Q: What does PBEsol give for LiPd₂In (space group Fm-3m)?
A: The N(E) within ~0.2 eV of EF is 0.423 states/eV per atom, the average vF is 7.318 10⁵ m/s, the elastic stiffness constant C11 is 111.6 GPa, the elastic stiffness constant C12 is 122.6 GPa and the elastic stiffness constant C44 is 57.45 GPa.

Task: estimate the r2SCAN result for the (110) surface of Sc3Ru2Al (space group P4/mmm) (4.6 Å film) (remark: doubtful).
Answer: N(E) within ~0.2 eV of EF 0.541 states/eV per atom

Q: What does SOGGA11 give for MoPt₅ (space group Cmmm) (lattice fixed to that of FePt₅)?
A: The N(E) within ~0.2 eV of EF is 1.062 states/eV per atom.

Q: What does MS2 give for corundum-type Ti2O3 (space group R-3c)?
A: The N(E) within ~0.2 eV of EF is 0.408 states/eV per atom.

Task: estimate the optB88-vdW result for Sc₂Zr₃N₄ (space group P-3m1) (remark: doubtful).
Answer: N(E) within ~0.2 eV of EF 0.395 states/eV per atom

Q: What does rSCAN give for BaYTi₂O₆ (space group P4/mmm)?
A: The N(E) within ~0.2 eV of EF is 0.270 states/eV per atom.

Q: What does r2SCAN give for a Ba₂Rh(11-20) slab (space group P-3m1) (d_slab = 8.8 Å) (remark: doubtful)?
A: The N(E) within ~0.2 eV of EF is 0.880 states/eV per atom.

Q: What does r2SCAN give for a tellurium(001) slab (space group Pm-3m) (d_slab = 9.5 Å)?
A: The N(E) within ~0.2 eV of EF is 0.620 states/eV per atom.